Calculated properties

AMSET without the carriers' screening of phonons (r2SCAN's bands fitted to HSE06's, with spin-orbit coupling) predicts that Ag2ZnSiTe4 in I-4 has a POP share of the total electron scattering rate at room temperature (pure crystal) of 87 %, an n-type power factor anisotropy at room temperature (AMSET, best-axis peak over worst-axis value at the same doping) of 1.6, an n-type PF_max at room temperature (AMSET, best axis) of 12.9 μW/(cm K²), a σ (AMSET, ne = 10¹⁹ cm⁻³, T = 300 K) of 254 S/cm and an electron mobility at n = 10¹⁹ cm⁻³ and 300 K (AMSET) of 159 cm²/Vs.